Calculated properties

[r2SCAN meta-GGA] CdZnTe2 (Pm): electron effective mass = 0.10 mₑ
[r²SCAN+rVV10] HgNaSb (P6_3mc): average Bader charge of Na = 0.84 e, average Bader charge of Hg = -0.37 e, average Bader charge of Sb = -0.47 e
[HSE06 hybrid DFT] CaCs2IBr3 (Immm): calculated energy band gap = 5.27 eV
[r²SCAN+rVV10] C2H3CuN4S (P21/c): formation energy from the elements = 0.07 eV atom⁻¹
[PET-OMAD-S (machine-learned potential)] VYS4 (I4_1/amd): incompressibility = 57 GPa
[r2SCAN meta-GGA] Zn4ScZr (P6_3mc): incompressibility = 103 GPa
[r²SCAN+SOC] MnAgKI4 (I-4): magnetocrystalline anisotropy energy per unit volume = 0.45 MJ/m³, magnetocrystalline anisotropy energy = 0.76 meV per magnetic atom
[r2SCAN meta-GGA] KEu(SeO3)2 (C2/c): effective DOS N_v (T = 300 K) = 3.9e+20 per cm³, splitting between the top valence band and the next same-spin band = 0.00 eV, separation of the valence-band edges of the two spin channels = 0.05 eV
[r2SCAN meta-GGA] Bi5GaPd4 (C2/m): 4d-projected local density of states at the Fermi level per eV per palladium atom = 0.20, 4s-projected local density of states at the Fermi level per eV per gallium atom = 0.10, 4p-projected local density of states at the Fermi level per eV per gallium atom = 0.25, 6s-projected local density of states at the Fermi level per eV per bismuth atom = 0.035, 6p-projected local density of states at the Fermi level per eV per bismuth atom = 0.46
[GFN1-xTB (tight binding)] Ga6InP7 (R3m), +2% biaxial strain in the (0001) plane: mean atomic volume = 23.5 A^3/atom
[r²SCAN+U+rVV10] VCaKBr6 (C2/c): effective DOS N_v (T = 300 K) = 3.9e+20 per cm³, splitting between the top valence band and the next same-spin band = 0.00 eV, separation of the valence-band edges of the two spin channels = 0.45 eV
[MACE-MPA-0 (machine-learned potential)] L12 SnPd3: lowest zone-center optical phonon frequency (negative if imaginary) = 103.1 cm^-1
[r2SCAN meta-GGA] LiGaGe-type lithium zinc antimonide: high-frequency edge of the phonon DOS = 281 cm^-1, highest zone-center longitudinal optical phonon frequency = 266 cm^-1, phonon band center = 151 cm^-1, Θ_D from the first moment of the phonon DOS = 290 K, largest gap in the vibrational density of states (VDOS) = 0 cm^-1, vibrational energy at 0 K = 28.1 meV/atom
[HSE06 hybrid DFT] La2Ge2S (R-3m): lowest zone-center optical phonon frequency (negative if imaginary) = 89.20 cm^-1
[HSE06+SOC] PdCs2F6 (Fm-3m), holes (remark: The holes are so heavy that they may hop rather than move in bands, which the calculation assumes): Seebeck coefficient S at T = 600 K and doping concentration 1e+18 cm⁻³ = 913 uV/K, Seebeck coefficient S at T = 600 K and doping concentration 1e+19 cm⁻³ = 714 uV/K, Seebeck coefficient S at T = 600 K and doping concentration 1e+20 cm⁻³ = 516 uV/K, Seebeck coefficient S at T = 600 K and doping concentration 1e+21 cm⁻³ = 320 uV/K
[r²SCAN+rVV10] P-3m1 Mg3Nb6O11(11-20) with a Fm-3m NiSi2(110) overlayer (remark: this method failed a lab check: work of separation): separation work = 1.17 J m⁻²